At the MACE-MPA-0+D3(BJ) (machine-learned potential) level, A-type lutetium oxide [P-3m1] shows a unit-cell volume (5 atoms) of 62.21 Å³ and a volume per atom of 12.44 Å³. At the HSE level, CuPdPtHf [I-4m2] shows a unit-cell volume of 123.6 Å³, a number of formula units Z of 2 and a volume per atom of 15.45 Å³. At the r²SCAN level, AlNbO4 [P-4m2] shows a unit-cell volume (6 atoms) of 58.91 Å³. According to r²SCAN, ordered In0.5Ga0.5P [Cmmm] has a unit-cell volume of 386.7 Å³, a number of atoms in the cell of 16 and a volume per atom of 24.17 Å³. According to GGA-PBEsol, Cu2Ir2SO5 [Cm] has a unit-cell volume of 247.4 Å³ and a number of atoms in the cell of 20. According to GGA-PBEsol, Ru2CO [P-6m2] has a unit-cell volume of 80.01 Å³, a number of formula units Z of 2 and a volume per atom of 10.00 Å³. According to r²SCAN, CsRbO2 [Imm2] has a unit-cell volume of 194.4 Å³, a number of atoms in the cell of 8 and a volume per atom of 24.31 Å³. At the r2SCAN+rVV10 level, C8H14S4 [P-1] shows a unit-cell volume of 518.4 Å³ and a number of formula units Z of 2. According to r²SCAN, CuSrO6I [P312] has a unit-cell volume of 122.6 Å³ and a number of atoms in the cell of 9. According to SevenNet-0 (machine-learned potential), sodium perrhenate [I4_1/a] has a unit-cell volume of 359.0 Å³ and a number of atoms in the cell of 24. At the PET-OMat-S (machine-learned potential) level, PbSi3 [C2/m] shows a unit-cell volume (Z = 4) of 396.7 Å³. According to r²SCAN, Al3P2As [I-4m2] has a unit-cell volume (Z = 2) of 254.9 Å³. According to HSE, bixbyite alumina [Ia-3] has a unit-cell volume of 698.4 Å³, a number of atoms in the cell of 80 and a volume per atom of 8.730 Å³. At the r2SCAN+rVV10 level, Os2As2TeSe [P21] shows a unit-cell volume of 225.8 Å³, a number of formula units Z of 2 and a volume per atom of 18.82 Å³. According to SevenNet-0 (machine-learned potential), W2NbTa [Fm-3m] has a unit-cell volume of 273.3 Å³ and a number of formula units Z of 4. At the GGA-PBEsol level, rock-salt yttrium nitride shows a unit-cell volume of 114.4 Å³ and a number of atoms in the cell of 8. According to SOGGA, Hg2Pb4Se3Te3 [Cm] has a unit-cell volume (24 atoms) of 679.7 Å³. According to r²SCAN, Pt2Zn2PbO8 [Pnnm] has a unit-cell volume (Z = 2) of 304.2 Å³. At the GGA-PBEsol level, HgK2F4 [I4/mmm] shows a unit-cell volume of 273.5 Å³ and a number of formula units Z of 2. According to MACE-MPA-0 (machine-learned potential), Li3La3Sb4 [I-43d] has a unit-cell volume of 1030 Å³, a number of formula units Z of 4 and a volume per atom of 25.75 Å³. At the GGA-PBE level, B1 sodium iodide shows a unit-cell volume (8 atoms) of 282.9 Å³. At the HSE level, Mg2Cd3STe4 [R3m] shows a unit-cell volume (hexagonal axes, 30 atoms) of 974.9 Å³. According to GGA-PBEsol, Ga3AlN2PSb [Imm2] has a unit-cell volume (32 atoms) of 536.9 Å³. At the r²SCAN level, Cu2SiSe3 [Cm] shows a unit-cell volume of 248.7 Å³ and a number of formula units Z of 2.